La2CrO6 (C2/c) by DFT-r2SCAN => S_vib(50 K) 18.0 J/(mol K), S_vib(100 K) 61.2 J/(mol K), S_vib(200 K) 143.1 J/(mol K), S_vib(298 K) 207.0 J/(mol K), S_vib(600 K) 342.0 J/(mol K), S_vib(1000 K) 450.0 J/(mol K)
tetragonal TlInSe2 (I4/mcm) by r2SCAN+rVV10 => S_vib(50 K) 47.2 J/(mol K), S_vib(100 K) 94.4 J/(mol K), S_vib(200 K) 155.6 J/(mol K), S_vib(298 K) 193.6 J/(mol K), S_vib(600 K) 262.4 J/(mol K), S_vib(1000 K) 313.2 J/(mol K)
SrYAgTe2S (Cmcm) by r2SCAN+rVV10 => S_vib(50 K) 39.0 J/(mol K), S_vib(100 K) 103.8 J/(mol K), S_vib(200 K) 193.2 J/(mol K), S_vib(298 K) 250.2 J/(mol K), S_vib(600 K) 352.8 J/(mol K), S_vib(1000 K) 429.0 J/(mol K)
C12H2AgCl2N4 (P2/c) by r2SCAN+rVV10 => S_vib(50 K) 48 J/(mol K), S_vib(100 K) 118 J/(mol K), S_vib(200 K) 242 J/(mol K), S_vib(298 K) 344 J/(mol K), S_vib(600 K) 582 J/(mol K), S_vib(1000 K) 798 J/(mol K)
NiIr2F9 (P321) by r2SCAN+U => S_vib(50 K) 25 J/(mol K), S_vib(100 K) 84 J/(mol K), S_vib(200 K) 198 J/(mol K), S_vib(298 K) 289 J/(mol K), S_vib(600 K) 476 J/(mol K), S_vib(1000 K) 624 J/(mol K)
PbSe3 (P21/m) by r2SCAN+rVV10 => S_vib(50 K) 46.4 J/(mol K), S_vib(100 K) 94.0 J/(mol K), S_vib(200 K) 154.4 J/(mol K), S_vib(298 K) 192.4 J/(mol K), S_vib(600 K) 260.8 J/(mol K), S_vib(1000 K) 311.6 J/(mol K)
Li2BaMnV2O8 (P-3) by r2SCAN+U => S_vib(50 K) 18 J/(mol K), S_vib(100 K) 69 J/(mol K), S_vib(200 K) 181 J/(mol K), S_vib(298 K) 274 J/(mol K), S_vib(600 K) 480 J/(mol K), S_vib(1000 K) 648 J/(mol K)